compound & space group & theory & remark & net moment [μB/formula unit] \\
\hline
TlTaN2Br6 & Cm & r2SCAN+rVV10 & - & 0.00 \\
Mg$_{2}$RhZn$_{3}$ & R$\bar{3}$m & DFT (r2SCAN) & - & 0.00 \\
Ti$_{3}$In & Pm$\bar{3}$m & DFT (r2SCAN) & - & 4.62 \\
TlMnIn$_{4}$S$_{8}$ & R3m & DFT (r2SCAN) & - & 0.00 \\
BaHg & Pm$\bar{3}$m & r2SCAN+rVV10 & - & 0.00 \\
Ba2Mg14Pd3 & R-3m & DFT (r2SCAN) & - & 0.00 \\
CeCr$_{2}$Si$_{2}$C & P4/mmm & DFT (PBE) & - & 0.00 \\
CuZn2GaSe4 & I-4 & hybrid DFT (HSE06) & - & 0.00 \\
pyroxene NaMnGe$_{2}$O$_{6}$ & - & r2SCAN+U & - & 4.0 \\
Nb$_{2}$Ni$_{5}$ & Ibam & DFT (r2SCAN) & - & 0.00 \\
Hf$_{2}$TaFe & P4/mmm & DFT (r2SCAN) & - & 0.51 \\
Sr$_{2}$CO$_{4}$ & Pnma & r2SCAN+rVV10 & - & 0.00 \\
CoI2 & P4/mmm & LDA (VWN) & not the ground state & 2.26 \\
LaNi & Cmcm & DFT (r2SCAN) & - & 0.00 \\
PbSeO$_{3}$ & P2$_{1}$/m & optB86b-vdW & - & 0.00 \\
FeGa$_{15}$Si$_{8}$Te$_{8}$ & C2 & r2SCAN+rVV10 & - & 0.00 \\